Computed values

Task: estimate the G0W0 from r2SCAN, with spin-orbit coupling where it matters, averaged at 300 K, over all directions result for monoclinic TiSn3O8 in Pc, No. 7 (start: r²SCAN, carriers: electrons).
Answer: average electron effective mass (G0W0) 0.37 mₑ